At the r2SCAN+rVV10 level, cubic CsSnBr3 shows a K/G of 2.20, a v_l of 2.99 km/s, a v_t of 1.59 km/s, a Debye-averaged speed of sound of 1.78 km/s, a Debye characteristic temperature of 157 K and a κ_min of 0.30 W/mK.
At the LAK level, orthorhombic BeSiN2 (Pna21, #33) shows a calculated E_g^dir of 6.52 eV.
At the r2SCAN+rVV10 level, rhombohedral Pb3MgBr8 (R-3m, #166) shows an electron mass m* in the basal (ab) plane of 0.39 mₑ.
At the r2SCAN meta-GGA level, tetragonal MgNiP (P4/nmm, #129) shows a bare plasma frequency ω_pl of 4.11 eV, a Fermi velocity v_F (rms) of 4.31 ×10⁵ m/s, a resistivity–mean free path product (ρλ) of 13.1 ×10⁻¹⁶ Ω m², a smallest intraband plasma frequency of 3.53 eV, a largest principal plasma frequency of 4.38 eV and a ρ_0λ along the best axis of 11.7 ×10⁻¹⁶ Ω m².
At the r2SCAN meta-GGA level, orthorhombic NbVPt4 (Pmmm, #47) shows an E_form of -0.68 eV/atom.
At the r2SCAN with HSE06 band edges level, interstitial H (H_i) in orthorhombic SrZnO2 (Pnma, #62) (at the chemical potential limit most favorable to the defect) shows a formation energy with the Fermi level at midgap of 0.52 eV.
At the BEEF-vdW level, trigonal CaCu2As2 (P-3m1, #164) shows a mean atomic volume of 20.1 Å³/atom.
At the r2SCAN+rVV10 level, the Mössbauer signal from 119Sn nuclei in triclinic RbKSnSe2S (P-1, #2) shows a Sn isomer shift relative to CaSnO3 or SnO2 of 1.41 mm/s, a nuclear quadrupole splitting of Sn of -1.14 mm/s, a principal EFG component V_zz at the Sn site of 12.1 ×10²¹ V/m² and an EFG asymmetry parameter η at the Sn site of 0.95.